{"compound": "hexagonal In3 Sc2 Y3", "space_group": "P63/mcm, No. 193", "method": "r2SCAN", "largest site-resolved magnetic moment [μB]": 0.08, "magnetic polarization J [T]": 0.05, "modulus of the electron spin polarization P(E_F) [%]": 39, "lowest energy among non-FM spin configurations, referenced to FM [meV per magnetic atom]": 5}
{"compound": "trigonal B2 K1 O6 Sb1", "space_group": "P-3, No. 147", "method": "r2SCAN", "heat of formation [eV atom⁻¹]": -2.2}